## Rb8AuIn11 [R-3c]
r2SCANh results
volume of the conventional unit cell (hexagonal axes, 120 atoms): 4858 Å³
volume per atom: 40.48 Å³

## PdAu₃ [I4/mmm, tetragonal]
SCAN results
unit cell volume: 131.5 Å³
number of formula units Z: 2

## Zn₂Hg₂SSe₂Te [Pmm2, orthorhombic]
Stillinger-Weber (force field) results
volume of the conventional unit cell: 207.2 Å³
number of formula units Z: 1
volume per atom: 25.90 Å³

## Sr₃InNbO₇ [I4mm, tetragonal]
SevenNet-l3i5 (machine-learned potential) results
unit cell volume: 364.1 Å³
number of atoms in the cell: 24
volume per atom: 15.17 Å³

## Sr₃SeO₆ [R3̄, rhombohedral]
r2SCAN results
conventional cell volume (hexagonal axes): 415.2 Å³
number of formula units Z: 3
volume per atom: 13.84 Å³

## NiIn₂ [I4/mcm, tetragonal]
PBEsol results
unit cell volume (12 atoms): 216.9 Å³
volume per atom: 18.08 Å³

## Ti2Ta3Re3N12 [P-62m]
r2SCAN results
unit cell volume: 226.2 Å³
number of atoms in the cell: 20

## Co₃Ag₂Cu [C2/m, monoclinic]
PBEsol results
volume of the conventional unit cell: 153.6 Å³
number of atoms in the cell: 12

## ordered Cd₀.₅Zn₀.₅Se₀.₇₅S₀.₂₅ [Fmm2, orthorhombic]
Stillinger-Weber (force field) results
unit cell volume (32 atoms): 780.1 Å³

## Li₂C₂O₄ [P1̄, triclinic]
r2SCAN results
cell volume: 78.08 Å³
number of formula units Z: 1
volume per atom: 9.760 Å³

## Ga4TeSe2S [P3m1]
r2SCAN+rVV10 results
unit cell volume: 201.6 Å³
number of formula units Z: 1

## ordered Zr₂CuZn₀.₇₅Hg₀.₂₅ [Immm, orthorhombic]
PBEsol results
conventional cell volume: 564.5 Å³
number of atoms in the cell: 32

## Ba₂Ag₂HfS₅ [C2/m, monoclinic]
PET-MAD-S 1.6 (machine-learned potential) results
cell volume V (Z = 2): 479.5 Å³

## CoPtNi₂Al₄ [I4/mmm, tetragonal]
SevenNet-l3i5 (machine-learned potential) results
unit cell volume: 203.6 Å³
number of formula units Z: 2

## ordered Hf₀.₇₅Zr₀.₂₅InN₂ [I4mm, tetragonal]
r2SCAN results
cell volume V (32 atoms): 391.6 Å³

## Cs₆Sb₂Se₇ [P1̄, triclinic]
HSE06+D3 results
conventional cell volume: 1180 Å³
number of formula units Z: 2

## Mn₃Pt [P6₃/mmc, hexagonal]
r2SCAN results
unit cell volume: 116.4 Å³
number of formula units Z: 2

## Y₃Se₂ [R3̄c, rhombohedral]
r2SCAN results
unit cell volume (hexagonal axes): 819.9 Å³
number of formula units Z: 6

## Ag₂MgGeTe₄ [I4̄2m, tetragonal]
HSE06 results
volume of the unit cell (16 atoms): 513.6 Å³

## Sn4Se3Te [Pmmm]
PET-MAD-S 1.6 (machine-learned potential) results
volume of the unit cell: 229.9 Å³
number of atoms in the cell: 8
volume per atom: 28.74 Å³

## NaAgC₂ [P4/mmm, tetragonal]
r2SCAN results
cell volume: 73.48 Å³
number of atoms in the cell: 4
volume per atom: 18.37 Å³

## Ag2HgSnSeS3 [Cm]
r2SCAN results
volume of the conventional unit cell (16 atoms): 407.5 Å³

## BaSr₃MgSe₅ [R3m, rhombohedral]
r2SCAN results
volume of the conventional unit cell (hexagonal axes): 891.0 Å³
number of atoms in the cell: 30

## Al6Pd5Ni [Immm]
PET-OMat-S (machine-learned potential) results
unit cell volume (Z = 2): 339.8 Å³